{"compound": "Ca6PdAu5", "space_group": "Cmmm", "method": "r2SCAN meta-GGA", "stiffness coefficient c44 [GPa]": 25.2, "stiffness coefficient c55 [GPa]": 25.5, "stiffness coefficient c66 [GPa]": 20.2}
{"compound": "RbLaVS4", "space_group": "P-1", "method": "r2SCAN+rVV10 shifted to the HSE06 gap", "theoretical absorption onset energy minus bandgap [eV]": 0.09, "optical absorption edge at 10 μm⁻¹ (direct transitions only) [eV]": 1.97, "direct absorption coefficient at 589 nm [per μm]": 21, "ideal solar cell efficiency for a 0.5 μm thick absorber with direct absorption only [%]": 23.4}
{"compound": "HPbSeCl", "space_group": "C2/m", "system": "+1.5% isotropic strain within the (001) plane", "method": "r2SCAN+rVV10", "lowest optical phonon frequency at Γ (imaginary shown as negative) [cm^-1]": 30.55}
{"compound": "Lu2WO6", "space_group": "P212121", "system": "F-on-O substitution, lattice site 4a (0.09 0.84 0.03), growth environment most favourable for its incorporation", "method": "r2SCAN with HSE06 band edges", "remark": "further charges may be stable", "formation energy ΔE_f with the Fermi level at the center of the bandgap [eV]": -0.59}
{"compound": "La2YHfP4", "space_group": "P2/m", "method": "r2SCAN meta-GGA", "yttrium electric field gradient (V_zz) [×10²¹ V/m²]": 0.77, "quadrupole asymmetry parameter for yttrium": 0.64, "hafnium electric field gradient (V_zz) [×10²¹ V/m²]": -3.95, "quadrupole asymmetry parameter for hafnium": 0.46, "unsigned quadrupole coupling constant (QCC) of Hf [MHz]": 322, "highest Hf NQR frequency [MHz]": 67.4}
{"compound": "CuWO4", "space_group": "P-1", "system": "at 300 K", "method": "r2SCAN meta-GGA", "wavenumber below which vibrational modes carry 50% of the heat current [cm^-1]": 50, "wavenumber below which vibrational modes carry 90% of the heat current [cm^-1]": 179}
{"compound": "wurtzite aluminium antimonide", "system": "Sb on the Al site, at the defect's most favorable μ limit", "method": "r2SCAN+rVV10 with HSE06 band edges", "remark": "further charges may be stable", "formation energy ΔE_f with the Fermi level at the center of the bandgap [eV]": 1.54}
{"compound": "Rb2InNpCl6", "space_group": "P21/c", "method": "r2SCAN+U", "average Bader volume per Rb atom [Å3]": 29.7, "average Bader volume per In atom [Å3]": 31.5, "average Bader volume per Np atom [Å3]": 21.1, "average Bader volume per Cl atom [Å3]": 37.4}
{"compound": "C10H12BrNO4", "space_group": "P-1", "method": "HSE06 hybrid DFT", "theoretical minimum direct band gap [eV]": 4.13, "theoretical energy gap including spin-orbit interaction [eV]": 4.10}
{"compound": "tetradymite-type Bi2Te2Se", "space_group": "R-3m", "observed": "density 7.5 g/cm³ (kawazulite)", "method": "rev-vdW-DF2", "crystal density [g/cm³]": 7.59, "E_hull (compound itself excluded from the hull) [meV atom⁻¹]": -10}
{"compound": "rutile iridium(IV) oxide", "system": "(1 0 0) facet, terminated by O over Ir", "method": "r2SCAN meta-GGA", "E_vac − E_F [eV]": 6.15}
{"compound": "tetragonal CoSn2(110) on top of 4H-CdBr2(0001) [4H polytype]", "method": "r2SCAN+rVV10 with HSE06 band edges", "remark": "this method failed a lab check: a barrier's change between two metals on one substrate", "E_c − E_F at the interface [eV]": 0.49, "E_F − E_v at the interface [eV]": 3.40}
{"compound": "C2H3AgClN", "space_group": "P21/m", "system": "at p = 4.5 GPa", "method": "rVV10", "lowest optical phonon frequency at Γ (imaginary shown as negative) [cm^-1]": 37.35}
{"compound": "LaGaTeO6", "space_group": "P-31c", "method": "r2SCAN meta-GGA", "La 5d orbital occupancy per atom": 1.0, "mean energy of the filled lanthanum 5d states measured from the valence band edge [eV]": -2.48, "La 4f orbital occupancy per atom": 0.2, "mean energy of the filled lanthanum 4f states measured from the valence band edge [eV]": -1.35, "Ga 4s orbital occupancy per atom": 0.5, "mean energy of the filled gallium 4s states measured from the valence band edge [eV]": -5.26}
{"compound": "TaCoRh", "space_group": "C2/m", "system": "-0.5% isotropic strain within the (001) plane", "method": "HSE06 hybrid DFT", "volume [Å^3/atom]": 13.5}
{"compound": "nickel monophosphide", "space_group": "Cmc21", "method": "r2SCAN meta-GGA", "intrinsic resistivity at 300 K [uOhm cm]": 48.0}
{"compound": "Mg2ZnSe2S", "space_group": "Cmc21", "method": "r2SCAN meta-GGA", "electron Fröhlich parameter α_e": 0.695, "conduction-band polaron binding energy [meV]": 29, "electron-polaron mass m_pol [m₀]": 0.24, "Fröhlich α (holes)": 1.51, "binding energy E_pol of a hole polaron [meV]": 63, "h⁺ polaron eff. mass [m₀]": 1.3}
{"compound": "BaSrAl4O8", "space_group": "Imm2", "method": "r2SCAN shifted to the HSE06 gap", "long-wavelength index of refraction": 1.66, "electronic contribution to the dielectric constant": 2.77, "n at 589 nm": 1.68, "Δn (long-wavelength limit)": 0.011, "optical anisotropy Δn (589 nm)": 0.011, "Abbe's number": 60}
{"compound": "Y2AlSn", "space_group": "P21/m", "method": "r2SCAN meta-GGA", "N(E_F) [per eV per atom]": 0.65}
{"compound": "RbTiO3", "space_group": "P-1", "method": "HSE06 hybrid DFT", "theoretical minimum direct band gap [eV]": 4.67, "theoretical energy gap including spin-orbit interaction [eV]": 4.65}
{"compound": "hexagonal CuScO2(11-20) covered by rhombohedral Ni3S2(10-11)", "method": "r2SCAN+rVV10", "remark": "this method failed a lab check: work of separation", "ideal work of separation (W_sep) [J/m^2]": 0.923}
{"compound": "CaNdMgTaO6", "space_group": "Pc", "system": "(010) surface", "method": "r2SCAN meta-GGA", "remark": "4f levels left out", "surface ionization potential [eV]": 6.17}
{"compound": "tetragonal perovskite strontium hafnium oxide", "system": "La-on-Sr substitution, at the defect's most favorable μ limit", "method": "r2SCAN with HSE06 band edges", "remark": "further charges may be stable; The perfect crystal gains by a distortion that a defect or a carrier set off in another calculation, so it is probably unstable at 0 K, and these numbers are for the undistorted form", "formation energy ΔE_f with the Fermi level at the center of the bandgap [eV]": -1.62}
{"compound": "BiAtCl2", "space_group": "C2/m", "method": "r2SCAN shifted to the HSE06 gap with spin–orbit coupling", "theoretical absorption onset energy minus bandgap [eV]": 0.14, "optical absorption edge at 10 μm⁻¹ (direct transitions only) [eV]": 2.12, "direct absorption coefficient at 589 nm [per μm]": 9.1, "ideal solar cell efficiency for a 0.5 μm thick absorber with direct absorption only [%]": 24.3}